Calculated properties

Ba<sub>2</sub>SrNBi (space group P4/mmm, #123)
functional: PBEsol
unit cell volume (5 atoms): 155.8 Å³

ordered Ga<sub>0.25</sub>Al<sub>0.75</sub>P<sub>0.75</sub>As<sub>0.25</sub> (space group Pmm2, #25)
functional: WC
unit cell volume (8 atoms): 168.8 Å³
volume per atom: 21.11 Å³

AlB<sub>3</sub>N<sub>3</sub>As (space group Pmm2, #25)
functional: PBE+D3(BJ)
unit cell volume: 140.3 Å³
number of formula units Z: 1

Fe<sub>4</sub>RuRh<sub>15</sub> (space group P4/mmm, #123)
functional: r2SCAN
unit cell volume: 270.2 Å³
number of formula units Z: 1

SnSi<sub>7</sub> (space group I-42m, #121)
functional: r2SCAN
unit cell volume: 346.2 Å³
number of formula units Z: 2

Gd<sub>3</sub>TiO (space group P-4m2, #115)
functional: PBEsol
remark: doubtful
unit cell volume (Z = 1): 107.0 Å³
volume per atom: 21.41 Å³

Rb<sub>2</sub>ZrClI<sub>2</sub>Br<sub>3</sub> (space group Fmm2, #42)
functional: LDA
unit cell volume: 1183 Å³
number of formula units Z: 4
volume per atom: 32.85 Å³

Cd4S3Te (space group Cmmm)
functional: OFR2
unit cell volume: 347.7 Å³
number of formula units Z: 2
volume per atom: 21.73 Å³

Li3MgAlTe2S2 (space group Pnma)
functional: r2SCAN
unit cell volume (Z = 4): 821.5 Å³

SrPdTe (space group P-6m2, #187)
functional: r2SCAN+rVV10
unit cell volume (Z = 1): 79.02 Å³

AlB2-type YB<sub>2</sub>
functional: LDA
unit cell volume: 34.55 Å³
number of formula units Z: 1

Nb16Sn5C12 (space group P-6m2)
functional: r2SCAN
unit cell volume: 458.4 Å³
number of atoms in the cell: 33
volume per atom: 13.89 Å³

Cs<sub>2</sub>NaNbSe<sub>4</sub> (space group I-42m, #121)
functional: optB88-vdW
unit cell volume (Z = 2): 567.6 Å³

Hf2ZrTiO8 (space group Imm2)
functional: MACE-MPA-0 (machine-learned potential)
unit cell volume: 296.8 Å³
number of formula units Z: 2

AgNi<sub>3</sub>AuSn (space group R3m, #160)
functional: PBEsol
unit cell volume (hexagonal axes): 262.4 Å³
number of atoms in the cell: 18

ordered CdPtSi<sub>0.5</sub>Ge<sub>0.5</sub> (space group Pmc2<sub>1</sub>, #26)
functional: r2SCAN
unit cell volume: 209.4 Å³
number of atoms in the cell: 12

Rb<sub>2</sub>WOCl<sub>5</sub> (space group I4mm, #107)
functional: PBEsol
unit cell volume (Z = 2): 473.1 Å³
volume per atom: 26.28 Å³

8H-SiC
functional: PET-OMat-S (machine-learned potential)
unit cell volume: 167.7 Å³
number of atoms in the cell: 16

Pd3CuO (space group Pm-3m)
functional: PBEsol
unit cell volume: 67.98 Å³
number of formula units Z: 1

Mg5Ga4Al4 (space group I4/m)
functional: r2SCAN
unit cell volume: 486.0 Å³
number of formula units Z: 2

NaBiO<sub>2</sub> (space group P4mm, #99)
functional: optB88-vdW
unit cell volume (Z = 1): 62.40 Å³
volume per atom: 15.60 Å³

Ba<sub>4</sub>SbTe<sub>2</sub>I (space group P2, #3)
functional: HSE06
unit cell volume: 713.2 Å³
number of atoms in the cell: 16

MnGa<sub>12</sub> (space group Im-3, #204)
functional: PBEsol
unit cell volume: 414.4 Å³
number of atoms in the cell: 26

In<sub>2</sub>PAs (space group P3m1, #156)
functional: r2SCAN+D4
unit cell volume: 214.6 Å³
number of formula units Z: 2

RuPdAlSi (space group P4/mmm, #123)
functional: r2SCAN
unit cell volume (Z = 4): 240.2 Å³

K5AgO2Se (space group P4/mmm)
functional: r2SCAN
unit cell volume: 255.0 Å³
number of formula units Z: 1

CsRb<sub>5</sub>Mg<sub>5</sub>Br<sub>2</sub>Cl<sub>14</sub> (space group Cmc2<sub>1</sub>, #36)
functional: r2SCAN+rVV10
unit cell volume (108 atoms): 2957 Å³
volume per atom: 27.38 Å³

RbKSiSe<sub>3</sub> (space group C2/m, #12)
functional: r2SCAN+rVV10
unit cell volume: 756.7 Å³
number of formula units Z: 4
volume per atom: 31.53 Å³

Cd2Pb2PAs3 (space group C2)
functional: SevenNet-0 (machine-learned potential)
unit cell volume: 487.9 Å³
number of atoms in the cell: 16
volume per atom: 30.49 Å³

glaserite-type Tl2MoO4 (space group P-3m1)
functional: r2SCAN
unit cell volume (14 atoms): 276.6 Å³

PN (space group P1)
functional: rev-vdW-DF2
unit cell volume (Z = 2): 82.12 Å³

Sm<sub>4</sub>MgGa<sub>6</sub>Al<sub>6</sub> (space group Im-3m, #229)
functional: r2SCAN
unit cell volume: 678.0 Å³
number of atoms in the cell: 34